DFT results

r2SCAN+U gives NiSO<sub>4</sub>·H<sub>2</sub>O (No. 15) (at T = 300 K) a volumetric heat capacity at constant volume of 2.42 MJ/(m³ K). r2SCAN+U predicts that Mn<sub>3</sub>Cr<sub>4</sub>CmO<sub>12</sub> (No. 204) (at T = 600 K) has a volumetric heat capacity at constant volume of 3.76 MJ/(m³ K) and a third-order anharmonic force in classically sampled thermal configurations as a percent of the harmonic force of 20.